Simulation summary

compound  symmetry  functional  volume [Å^3/atom]
AgVO2(SeO3)  Pbcm  r²SCAN  13.7